InAg2 (#139) by r2SCAN => energy above hull (E_hull) 29 meV/atom, crystal binding energy relative to isolated atoms 2.74 eV per atom, D(EF) 0.26 per eV per atom, unrenormalised electronic heat capacity coefficient 1.86 mJ/(mol K²), density 9.60 g/cc
Ca3Ni2Cu2As4 (P-3m1) by r2SCAN => energy above hull (E_hull) 37 meV/atom, crystal binding energy relative to isolated atoms 3.97 eV per atom, D(EF) 0.36 per eV per atom, unrenormalised electronic heat capacity coefficient 9.2 mJ/(mol K²), density 5.28 g/cc
Pd2ScSb (#139) by r2SCAN => energy above hull (E_hull) 91 meV/atom, crystal binding energy relative to isolated atoms 4.56 eV per atom, D(EF) 0.19 per eV per atom, unrenormalised electronic heat capacity coefficient 1.80 mJ/(mol K²), density 8.90 g/cc, ΔEf with SOC -0.856 eV per atom
Ti2PtC (R-3m) by r2SCAN => energy above hull (E_hull) 90 meV/atom, crystal binding energy relative to isolated atoms 6.57 eV per atom, D(EF) 0.59 per eV per atom, unrenormalised electronic heat capacity coefficient 5.56 mJ/(mol K²), density 9.61 g/cc, ΔEf with SOC -0.901 eV per atom
Sr2Pt4BiSb3 (P-4m2) by r2SCAN => energy above hull (E_hull) 12 meV/atom, crystal binding energy relative to isolated atoms 4.42 eV per atom, D(EF) 0.39 per eV per atom, unrenormalised electronic heat capacity coefficient 9.3 mJ/(mol K²), density 10.62 g/cc, ΔEf with SOC -0.746 eV per atom
La3InSn2 (Pnma) by r2SCAN => energy above hull (E_hull) 78 meV/atom, crystal binding energy relative to isolated atoms 4.24 eV per atom, D(EF) 0.52 per eV per atom, unrenormalised electronic heat capacity coefficient 7.32 mJ/(mol K²), density 6.53 g/cc, ΔEf with SOC -0.793 eV per atom
Pd9Ti2Ge (#123) by r2SCAN => energy above hull (E_hull) 26 meV/atom, crystal binding energy relative to isolated atoms 4.74 eV per atom, D(EF) 0.17 per eV per atom, unrenormalised electronic heat capacity coefficient 4.9 mJ/(mol K²), density 10.56 g/cc
Zn5Rh2Sr5 (#12) by r2SCAN => energy above hull (E_hull) 48 meV/atom, crystal binding energy relative to isolated atoms 2.55 eV per atom, D(EF) 0.51 per eV per atom, unrenormalised electronic heat capacity coefficient 14.5 mJ/(mol K²), density 4.95 g/cc
CdTi (#129) by r2SCAN => energy above hull (E_hull) 0.0 meV/atom, crystal binding energy relative to isolated atoms 2.95 eV per atom, D(EF) 0.58 per eV per atom, unrenormalised electronic heat capacity coefficient 2.76 mJ/(mol K²), density 7.08 g/cc
V6Mn2Al (C2/m) by r2SCAN => energy above hull (E_hull) 77 meV/atom, crystal binding energy relative to isolated atoms 4.38 eV per atom, D(EF) 0.90 per eV per atom, unrenormalised electronic heat capacity coefficient 19.17 mJ/(mol K²), density 6.15 g/cc
Sn2Ba2Sb3 (#12) by r²SCAN+rVV10 => energy above hull (E_hull) 55 meV/atom, crystal binding energy relative to isolated atoms 3.52 eV per atom, D(EF) 0.21 per eV per atom, unrenormalised electronic heat capacity coefficient 3.43 mJ/(mol K²), density 5.85 g/cc, ΔEf with SOC -0.701 eV per atom
AgPdCaSr (#216) by r2SCAN => energy above hull (E_hull) 76 meV/atom, crystal binding energy relative to isolated atoms 3.12 eV per atom, D(EF) 0.52 per eV per atom, unrenormalised electronic heat capacity coefficient 4.88 mJ/(mol K²), density 5.59 g/cc
V4As3 (#12) by r2SCAN => energy above hull (E_hull) 0.0 meV/atom, crystal binding energy relative to isolated atoms 4.53 eV per atom, D(EF) 0.42 per eV per atom, unrenormalised electronic heat capacity coefficient 7.00 mJ/(mol K²), density 6.54 g/cc
Sn2Co4Mn2C (#139) by r2SCAN => energy above hull (E_hull) 101 meV/atom, crystal binding energy relative to isolated atoms 4.40 eV per atom, D(EF) 0.52 per eV per atom, unrenormalised electronic heat capacity coefficient 10.98 mJ/(mol K²), density 8.74 g/cc, ΔEf with SOC -0.015 eV per atom
ScMnRuH6 (F-43m) by r2SCAN => energy above hull (E_hull) 0.0 meV/atom, crystal binding energy relative to isolated atoms 3.42 eV per atom, D(EF) 0.26 per eV per atom, unrenormalised electronic heat capacity coefficient 5.58 mJ/(mol K²), density 4.78 g/cc
TaFeSe3 (#11) by r²SCAN+rVV10 => energy above hull (E_hull) 11 meV/atom, crystal binding energy relative to isolated atoms 4.98 eV per atom, D(EF) 0.10 per eV per atom, unrenormalised electronic heat capacity coefficient 1.15 mJ/(mol K²), density 7.19 g/cc, ΔEf with SOC -0.703 eV per atom
Na3NpSn2Te6 (C2/m) by r²SCAN+rVV10 => energy above hull (E_hull) 22 meV/atom, crystal binding energy relative to isolated atoms 3.34 eV per atom, D(EF) 0.33 per eV per atom, unrenormalised electronic heat capacity coefficient 9.2 mJ/(mol K²), density 5.76 g/cc, ΔEf with SOC -0.812 eV per atom
RbCuPa2S5 (I4/mcm) by r2SCAN => energy above hull (E_hull) 46 meV/atom, crystal binding energy relative to isolated atoms 5.20 eV per atom, D(EF) 0.19 per eV per atom, unrenormalised electronic heat capacity coefficient 4.14 mJ/(mol K²), density 6.38 g/cc, ΔEf with SOC -1.627 eV per atom
Rb2N3 (#43) by r²SCAN+rVV10 => energy above hull (E_hull) 97 meV/atom, crystal binding energy relative to isolated atoms 3.33 eV per atom, D(EF) 0.20 per eV per atom, unrenormalised electronic heat capacity coefficient 2.40 mJ/(mol K²), density 1.84 g/cc
PtRu2 (#164) by r2SCAN => energy above hull (E_hull) 49 meV/atom, crystal binding energy relative to isolated atoms 6.07 eV per atom, D(EF) 0.97 per eV per atom, unrenormalised electronic heat capacity coefficient 6.90 mJ/(mol K²), density 15.54 g/cc, ΔEf with SOC 0.027 eV per atom
IrBa6Sb2 (#14) by r²SCAN+rVV10 => energy above hull (E_hull) 65 meV/atom, crystal binding energy relative to isolated atoms 3.73 eV per atom, D(EF) 0.20 per eV per atom, unrenormalised electronic heat capacity coefficient 4.14 mJ/(mol K²), density 5.30 g/cc, ΔEf with SOC -0.764 eV per atom
HfSn2 (Cmcm) by r2SCAN => energy above hull (E_hull) 57 meV/atom, crystal binding energy relative to isolated atoms 4.50 eV per atom, D(EF) 0.30 per eV per atom, unrenormalised electronic heat capacity coefficient 2.13 mJ/(mol K²), density 10.13 g/cc, ΔEf with SOC -0.207 eV per atom
Pt4PdMn3 (#65) by r2SCAN => energy above hull (E_hull) 0.0 meV/atom, crystal binding energy relative to isolated atoms 5.19 eV per atom, D(EF) 0.46 per eV per atom, unrenormalised electronic heat capacity coefficient 8.64 mJ/(mol K²), density 14.74 g/cc, ΔEf with SOC -0.605 eV per atom
V6O7F5 (Pm) by r²SCAN+U => energy above hull (E_hull) 26 meV/atom, D(EF) 0.27 per eV per atom, unrenormalised electronic heat capacity coefficient 11.5 mJ/(mol K²), density 4.40 g/cc